compound & symmetry & method & remark & result \\
\hline
Cu3MgAs4O14 & P1 & r2SCAN+U & the magnetic order is undecided & largest atomic magnetic moment 0.76 Bohr magnetons; μ_0M_s 0.04 T; energy gain of the FM state over the most stable alternative spin configuration -10 meV per magnetic atom \\
monoclinic FeCo2Ni5 & P2/m, #10 & PET-OMat-S (machine-learned potential) & - & speed of sound (shear waves, polycrystal) 3.205 km s⁻¹; Debye temperature Θ_D from the average sound velocity 479.9 K \\